* SnSi₄C₂Ge₃ (Imm2): r2SCAN volume of the unit cell 345.9 Å³, number of formula units Z 2, volume per atom 17.30 Å³
* intermetallic NiAg₃ (I4/mmm): PBEsol volume of the unit cell (8 atoms) 120.3 Å³, volume per atom 15.04 Å³
* zinc-blende BeSe (F-43m): PET-OMAD-S (machine-learned potential) volume of the unit cell (8 atoms) 135.1 Å³
* Ni₃Si₅As (P3m1): PBEsol volume of the unit cell (Z = 1) 123.1 Å³
* NiFeP₂Br₂ (Pm): PET-MAD-S 1.6 (machine-learned potential) volume of the unit cell 103.6 Å³, number of atoms in the cell 6, volume per atom 17.26 Å³
* intermetallic Nb₂ReIr (Fm-3m): r2SCAN volume of the unit cell (Z = 4) 259.4 Å³
* intermetallic Y₆Cu₄AgAu (I4/mmm): HSE06 volume of the unit cell 530.8 Å³, number of atoms in the cell 24, volume per atom 22.12 Å³
* intermetallic NiBe₂ (R3m): r2SCAN volume of the unit cell (hexagonal axes) 157.9 Å³, number of atoms in the cell 18
* intermetallic BeOsSn (I4mm): PET-OMat-S (machine-learned potential) volume of the unit cell 88.48 Å³, number of formula units Z 2
* intermetallic YAg₄Ga (F-43m): SevenNet-l3i5 (machine-learned potential) volume of the unit cell (Z = 4) 492.2 Å³
* potassium barium iodide K₂Ba₃I₈ (C2/m): r2SCAN+rVV10 volume of the unit cell 1397 Å³, number of atoms in the cell 26
* intermetallic BaFe₂Al₉ (P6/mmm): PET-OMat-S (machine-learned potential) volume of the unit cell 220.9 Å³, number of formula units Z 1
* barium silver selenide BaAg₂Se₂ (C2/c): r2SCAN+rVV10 volume of the unit cell 560.6 Å³, number of formula units Z 4, volume per atom 28.03 Å³
* cesium titanium sulfide Cs₂TiS₃ (I4mm): r2SCAN volume of the unit cell 406.3 Å³, number of formula units Z 2
* zinc copper oxide ZnCuO₂ (P4/mmm): PBEsol volume of the unit cell 37.76 Å³, number of formula units Z 1
* neodymium telluride Nd₂Te₃ (Pnma): LAK volume of the unit cell (Z = 4) 698.0 Å³, volume per atom 34.90 Å³
* KF (Fm-3m): PBEsol+D3 volume of the unit cell 147.2 Å³, number of atoms in the cell 8, volume per atom 18.41 Å³
* Pb₃S₂Se (P4/mmm): PBEsol volume of the unit cell (Z = 2) 319.7 Å³, volume per atom 26.64 Å³
* fluorite-type TiH₂: rev-vdW-DF2 volume of the unit cell (12 atoms) 85.19 Å³
* CdI2-type GeS₂: optB86b-vdW volume of the unit cell 59.49 Å³, number of atoms in the cell 3
* thallium chromium oxide TlCr₃O₈ (C2/m): r2SCAN+U volume of the unit cell 365.3 Å³, number of formula units Z 2
* Ac₆LiSi₂S₁₄ (P3): r2SCAN+rVV10 volume of the unit cell (Z = 1) 575.2 Å³
* intermetallic AgCuAu₂Sn₂ (Immm): vdW-DF-cx (remark: doubtful: it relaxed to a cell whose proportions differ from the given one's by over 8%) volume of the unit cell (12 atoms) 229.2 Å³
* C₂₄H₁₀F₂₄N₁₀Ir₂ (P-1): r2SCAN+rVV10 volume of the unit cell 821.2 Å³, number of atoms in the cell 70, volume per atom 11.73 Å³
* V₂RbAsO₈ (P-3): r2SCAN volume of the unit cell 179.4 Å³, number of atoms in the cell 12
* Sn4Cd3HgS8 (P-3m1): PET-OMat-S (machine-learned potential) volume of the unit cell 446.9 Å³, number of formula units Z 1
* ordered Sn₀.₂₅Ge₀.₇₅Te (C2/m): PET-MAD-S 1.6 (machine-learned potential) volume of the unit cell 449.6 Å³, number of atoms in the cell 16
* MgZn6Se7 (R3m): PET-MAD-S 1.6+D3(BJ) (machine-learned potential) volume of the unit cell (hexagonal axes, Z = 3) 957.8 Å³
* VFe2Al (Fm-3m): SCAN volume of the unit cell (16 atoms) 179.4 Å³, volume per atom 11.21 Å³
* AgMgF5 (P-1): r2SCAN volume of the unit cell 93.38 Å³, number of atoms in the cell 7, volume per atom 13.34 Å³
* AlBN₂ (Cm): CHGNet 0.3.0 (machine-learned potential) volume of the unit cell 140.7 Å³, number of formula units Z 4
* ZnAu₂SiS₄ (Pmn2₁): vdW-DF2 volume of the unit cell 379.0 Å³, number of atoms in the cell 16